First-principles data

Task: estimate the DFT (r2SCAN) result for NaFeVSe3 (space group P21/m).
Answer: nearest neighbours (Fe–Se) 2.37 Å, nearest neighbours (V–Se) 2.57 Å and nearest neighbours (Na–Se) 2.94 Å

Task: estimate the DFT (r2SCAN) result for AuCu8Se6 (space group R-3).
Answer: nearest neighbours (Cu–Se) 2.40 Å and nearest neighbours (Au–Se) 2.73 Å

Task: estimate the DFT (r2SCAN) result for N6Ta5 (space group P63/mcm).
Answer: nearest neighbours (Ta–N) 2.13 Å

Task: estimate the DFT (r2SCAN) result for BrCLa2N3 (space group Cmmm).
Answer: nearest neighbours (C–N) 1.23 Å, nearest neighbours (La–N) 2.35 Å and nearest neighbours (La–Br) 3.24 Å